First-principles data

compound  symmetry  functional  result
K2Mg2Si2O7  #162  r2SCAN  unit-cell volume (Z = 1) 147.3 Å³
Li4Cu2NiO5 (lithium copper nickel oxide)  #47  r2SCAN  unit-cell volume 121.8 Å³; number of atoms in the cell 12
Ta2Os5CuB2  P4/mbm  PBE  unit-cell volume (Z = 2) 261.2 Å³
HfTi2Ni2Pd2As4  #6  r2SCAN  unit-cell volume 175.7 Å³; number of formula units Z 1; volume per atom 15.97 Å³
BeAg2GeTe4  #121  PET-OMAD-S (machine-learned potential)  unit-cell volume (16 atoms) 450.3 Å³; volume per atom 28.14 Å³
Ba2Zn2(PO4)2(SeO3)  #14  r2SCAN  unit-cell volume (72 atoms) 1054 Å³; volume per atom 14.64 Å³
Cs5HoTe4  I41/amd  PBE  unit-cell volume 2449 Å³; number of atoms in the cell 40
In3PAs2  #36  PET-OMat-S (machine-learned potential)  unit-cell volume 685.3 Å³; number of atoms in the cell 24
GeCl3  R-3  rev-vdW-DF2  unit-cell volume (hexagonal axes) 717.6 Å³; number of formula units Z 6; volume per atom 29.90 Å³
YBiSnO6  P42nm  r2SCAN+rVV10  unit-cell volume (18 atoms) 242.3 Å³
tantalum(II) oxide  #166  SOGGA  unit-cell volume (hexagonal axes, Z = 3) 64.63 Å³
intermetallic AgScZr2  #99  LDA  unit-cell volume (4 atoms) 80.69 Å³
boron monophosphide  #187  LDA  unit-cell volume 62.05 Å³; number of formula units Z 2
α-quartz silicon(IV) oxide  -  rigid-ion Morse (force field)  unit-cell volume (9 atoms) 114.1 Å³; volume per atom 12.68 Å³
GeSi3  P-4m2  Tersoff (force field)  unit-cell volume 82.56 Å³; number of formula units Z 1; volume per atom 20.64 Å³
K24AgBi7Cl48 (potassium silver bismuth chloride)  #2  HSEsol  unit-cell volume (80 atoms) 2489 Å³; volume per atom 31.11 Å³
CrB-type yttrium monosilicide  -  r2SCAN  unit-cell volume (Z = 4) 173.9 Å³; volume per atom 21.73 Å³
K2HgSiTe4  #121  r2SCAN  unit-cell volume (Z = 2) 540.3 Å³
Sn2PtSSe5  #156  optB88-vdW  unit-cell volume 222.6 Å³; number of atoms in the cell 9
Be2Zn2STe3  #25  PBEsol+U  unit-cell volume 179.1 Å³; number of formula units Z 1
YNi2P2 (yttrium nickel phosphide)  #164  r2SCAN+rVV10  unit-cell volume (5 atoms) 77.47 Å³
FeBr2·2H2O  #12  r2SCAN+U+rVV10  unit-cell volume 248.4 Å³; number of atoms in the cell 18
LiAgCl2 (lithium silver chloride)  #166  SevenNet-0 (machine-learned potential)  unit-cell volume (hexagonal axes) 236.9 Å³; number of atoms in the cell 12; volume per atom 19.74 Å³
SrPb5Te6  C2/m  rev-vdW-DF2  unit-cell volume 870.3 Å³; number of formula units Z 2; volume per atom 36.26 Å³